{"formula": "Al2 Ni8 Si1", "sg": "C2/m", "xc": "r2SCAN meta-GGA", "V_zz(Al) [×10²¹ V/m²]": -0.86, "η_Q(Al)": 0.56, "magnitude of the Al quadrupole coupling constant [MHz]": 3.06, "highest-frequency Al NQR line [MHz]": 0.871, "V_zz(Si) [×10²¹ V/m²]": -1.52, "η_Q(Si)": 0.29}